Calculated properties

When Cu2ZnGeTe2Se2 (No. 1) is calculated with BEEF-vdW, the unit cell volume is 207.5 Å³ and the number of atoms in the cell is 8.
When Li3In2 (No. 166) is calculated with GGA-PBEsol, the unit cell volume (hexagonal axes, 15 atoms) is 276.5 Å³ and the volume per atom is 18.43 Å³.
We ran B3LYP on Cs2NaAlF6 (No. 225) and found that its unit cell volume is 669.4 Å³, its number of formula units Z is 4 and its volume per atom is 16.73 Å³.
We ran r²SCAN on MnP-type RhSb and found that its unit cell volume (Z = 4) is 149.0 Å³.
When Sr2Ni3ZnGe4 (No. 115) is calculated with SevenNet-l3i5 (machine-learned potential), the unit cell volume (Z = 1) is 181.7 Å³.
We ran r²SCAN on Ca5Ru2N6 (C2/c) and found that its unit cell volume is 788.8 Å³ and its number of formula units Z is 4.
We ran GGA-PBEsol on MgBeSe2 (No. 8) and found that its unit cell volume is 337.9 Å³ and its number of atoms in the cell is 16.
We ran GGA-PBEsol on ScAgTe2 (No. 160) and found that its unit cell volume (hexagonal axes) is 337.7 Å³, its number of formula units Z is 3 and its volume per atom is 28.14 Å³.
We ran MACE-MPA-0+D3(BJ) (machine-learned potential) on InAlTeS2 (No. 8) and found that its unit cell volume (20 atoms) is 499.2 Å³.
We ran revPBE on silver plumbite (No. 15) and found that its unit cell volume (20 atoms) is 396.0 Å³.
When AuZn5 (P21/m) is calculated with PET-OMat-S (machine-learned potential), the unit cell volume is 188.9 Å³ and the number of formula units Z is 2.
When BaZnGe (No. 63) is calculated with PET-OMat-S (machine-learned potential), the unit cell volume (12 atoms) is 341.3 Å³ and the volume per atom is 28.44 Å³.
When Ga4NP3 (No. 156) is calculated with GFN1-xTB (tight binding), the unit cell volume (8 atoms) is 162.6 Å³.
When cubic vanadium nitride is calculated with r²SCAN, the unit cell volume is 71.36 Å³ and the number of formula units Z is 4.
When NbVTa2 (No. 225) is calculated with GGA-PBEsol, the unit cell volume (16 atoms) is 263.9 Å³.
When TiNbAl2 (No. 225) is calculated with optB88-vdW, the unit cell volume (Z = 4) is 263.6 Å³.
When RbLiPbCl4 (No. 11) is calculated with r2SCAN+rVV10, the unit cell volume (14 atoms) is 377.7 Å³.
We ran OFR2 on V3Fe4Ga (No. 166) and found that its unit cell volume (hexagonal axes, Z = 3) is 275.3 Å³ and its volume per atom is 11.47 Å³.
We ran r2SCAN+rVV10 on tin(II) telluride (No. 62) and found that its unit cell volume (8 atoms) is 257.7 Å³.
We ran r²SCAN on SmNiH4 (No. 63) and found that its unit cell volume (Z = 4) is 205.9 Å³.
We ran GFN1-xTB (tight binding) on Pb4HgSe5 (I4/mmm) and found that its unit cell volume is 509.6 Å³ and its number of formula units Z is 2.
We ran HSE on CaMgIn2 (No. 225) and found that its unit cell volume is 409.8 Å³ and its number of formula units Z is 4.
When Ba2SrZnS4 (No. 10) is calculated with r2SCAN+SOC, the unit cell volume is 220.7 Å³ and the number of atoms in the cell is 8.
We ran vdW-DF2 on FeOCl-type zirconium nitride chloride and found that its unit cell volume (Z = 2) is 126.0 Å³.